Calculated properties

- F-43m GaAs(110) on Fm-3m RbF(100), fit 2: r2SCAN+rVV10 work of separation 0.160 J/m², shortest distance across 3.51 Å, interface dipole 0.199 eV
- fcc Ag(110) on top of double perovskite Ca<sub>3</sub>WO<sub>6</sub>(001), lattice match 4: r2SCAN+rVV10 (remark: this method failed a lab check: work of separation) work of separation 0.916 J/m²
- ZrSi2-type HfGe<sub>2</sub>(001) on top of cubic SrO(100), lattice match 2: r2SCAN+rVV10 (remark: this method failed a lab check: work of separation) work of separation 1.28 J/m²
- tetragonal PtS(110) on top of cubic CdTe(110): r2SCAN+rVV10 work of separation 0.71 J/m², shortest distance across 2.53 Å, interface dipole 0.67 eV